DFT results

1. monoclinic PbCrO4: HSE calculated E_gap 3.11 eV; vs lab value: band gap 2.3 eV
2. Ir3Zn (R-3m): GGA-PBEsol G-modulus 133 GPa, Young modulus 349 GPa
3. Pd2Ag5Ga (Pbam, #55): r²SCAN Ga 4p PDOS per atom integrated over occupied states 2.3, occupied Ga 4p band center relative to the Fermi level -3.69 eV
4. WO3 (Im-3, #204), n-type carriers: r2SCAN + spin-orbit coupling (remark: The undoped crystal's own electrons and holes change the coefficient by 10 μV/K or more up to 10¹⁸ per cm³ at 900 K, and the second set's often at heavier doping and lower temperature too. Those values hang on the gap, and on giving electrons and holes the same relaxation time. r2SCAN usually makes a gap too narrow. HSE06 gives these bands a gap of 1.89 eV) (PF/τ)_max (300 K, abs(S) ≥ 100 μV/K) 16 ×10¹⁰ W/(m K² s)
5. Bi3InO6 (R-3, #148), interstitial H (H_i), defect formation energy minimized over growth conditions: r2SCAN with HSE06 band edges E_form (EF at midgap) 0.45 eV
6. CaMg5AlGa (C2/c, #15): GGA-PBEsol density of states within about 0.4 eV of the Fermi energy 0.388 states/eV per atom
7. LaCu2O4 (C2/c, #15): r²SCAN (remark: without LO-TO splitting) top zone-centre optical mode 620 cm^-1
8. MnRuP (P-62m, #189): r²SCAN Mn 3d partial density of states at the Fermi level per eV per Mn atom 0.31, Ru 4d partial density of states at the Fermi level per eV per Ru atom 0.33, P 3p partial density of states at the Fermi level per eV per P atom 0.083
9. Na8Ta9N18 (P-31m, #162), (2-1-13) surface plane: r²SCAN electron work function 4.35 eV
10. K2BiInS4 (P2/m, #10): HSE calculated E_gap 2.14 eV
11. KC4O2F2 (P2/c, #13): HSE calculated E_gap 5.28 eV
12. ZrTiSb (P4/nmm, #129): r²SCAN density of states at the Fermi level 0.56 per eV per atom
13. SrCaO2 (P-4m2, #115): r²SCAN average high-frequency dielectric constant 3.137, mean long-wavelength refractive index 1.771, birefringence (ne − no) 0.004
14. fcc Cu(100)/orthorhombic Bi2TeO6(010): r2SCAN+rVV10 minimum distance across the interface d_min 1.96 Å, interface dipole -0.109 eV
15. La6Bi3Sb2Te (C2/m, #12): r2SCAN+rVV10 (remark: metallic, and in good metals electrons carry most of the heat) K/μ 1.75, longitudinal elastic wave velocity (vl) 3.72 km/s, speed of sound (transverse waves) 2.12 km/s, average sound speed v_avg 2.35 km/s, Debye temperature (ΘD) 213 K, κph,min 0.41 W/m-K
16. Ti5Si2C3 (R-3m, #166), (0001) surface plane, outermost layer Ti, subsurface C and, on the other side, outermost layer Si, subsurface Ti and C: r²SCAN γ_avg 2.81 J/m2, average tensile surface stress (τ11 + τ22)/2 -0.3 N/m
17. TiCoGa (P-62m, #189): r²SCAN distance between the nearest cobalt and gallium atoms 2.43 Å, distance between the nearest titanium and cobalt atoms 2.59 Å
18. PtPd3Mn4 (I4/mmm), -1.2% uniaxial strain along [100]: PBEsol+DMFT long-time d-shell moment in the paramagnet (maximum over sites) 3.955 μ_B, largest unscreened (instantaneous) d-shell local moment 4.045 μ_B
19. CsI4 (P21/c, #14): HSE calculated E_gap 2.47 eV
20. Na2CN2 (C2/m): HSE calculated smallest direct gap 4.72 eV
21. RhGeO4 (Cmmm, #65): MACE-MPA-0 (machine-learned potential) softest optical mode frequency at q = 0 (negative if unstable) 77.70 cm^-1
22. C11H12N2OS (P-1, #2): r2SCAN+rVV10 enthalpy of formation -0.15 eV/atom
23. ScHfIr2 (P4/mmm), Fe substituting for Ir, 1 in 16: HSEsol density of states within about 0.4 eV of the Fermi energy 0.261 states/eV per atom
24. Tl3VO4 (Imm2), +1.5% uniaxial strain along [100], other dimensions held: GW (G0W0 from HSE06) calculated minimum direct band gap 4.291 eV